[r2SCAN-L] δ-MoN (P63mc), Ge substituting for Mo (site 1 of 2), 1 in 16 (remark: doubtful: a reported test of magnetic order or of stability may not show what is said of it): substitution energy = 4.2 eV
[r2SCAN+rVV10] cubic InSe4Ta4Te4 (F-43m): cohesive energy = 5.02 eV/atom, density = 8.19 g/cm³, formation energy with spin-orbit coupling = -0.647 eV/atom
[r2SCAN+rVV10] triclinic As2CdGeK (P-1), (110) surface: surface energy = 0.4 J/m2
[r²SCAN] K2AgF4 (P21/c), at 300 K: lattice thermal conductivity = 1.3 W/(m K), isotopically pure lattice thermal conductivity = 1.3 W/(m K), lattice thermal conductivity in 100 nm grains = 1.1 W/(m K), lattice thermal diffusivity = 0.59 mm²/s, isochoric heat capacity = 2.19 MJ/(m³ K), heat capacity weighted anharmonic linewidth percent of frequency = 6.4
[r²SCAN] BaGd2O4 (Fd-3m), at 300 K: median free path (heat carriers) = 110 nm, median speed (heat carriers) = 2.3 km/s, median lifetime (heat carriers) = 37 ps
[DD-RSH-CAM] cubic Dy2O3 (dysprosium oxide) (Ia-3), Al interstitial (Al_i): zero phonon line (hole capture at charge +2) = 5.25 eV, relaxation energy (hole capture at charge +2) = 1.17 eV, mean phonon energy (hole capture at charge +2) = 49 meV, lower bound on the Huang Rhys factor (hole capture at charge +2) = 23.6, classical barrier to nonradiative capture (hole capture at charge +2) = 3.57 eV, emission peak if radiative (hole capture at charge +2) = 4.08 eV
[r²SCAN] Y3Cu4Si2 (P-62m): mean Bader charge (Y) = 1.63 e, mean Bader charge (Cu) = -0.51 e, mean Bader charge (Si) = -1.43 e
[r²SCAN] orthorhombic Cu3SbTe4 (Fmm2): lattice constant a = 8.590 Å, lattice constant b = 8.599 Å, lattice constant c = 12.09 Å, density = 6.121 g/cm³, mean distance to the nearest neighbour = 2.596 Å, mean distance from Te to its 4 nearest neighbours = 2.633 Å
[r²SCAN] orthorhombic SrSeO3 (strontium selenite) (Pnma): electronic permittivity = 3.24, ionic permittivity = 7.81, refractive index = 1.80, birefringence = 0.066, reflectance below the gap = 0.082, electronic polarisability = 7.82 Å³ per formula unit
[r2SCAN+rVV10] P63mc zinc oxide (0001)A/F-43m boron phosphide (111)B junction: work of separation = 3.81 J/m², shortest distance across = 1.51 Å, interface dipole = -2.03 eV
[HSE] monoclinic AsN (arsenic nitride) (C2/m): calculated least direct gap = 2.79 eV, calculated band gap with spin-orbit coupling = 2.10 eV, calculated least direct gap with spin-orbit coupling = 2.78 eV
[r2SCAN+rVV10] cubic Cd3Cl12Cs4Pb (Im-3m): formation energy = -1.9 eV/atom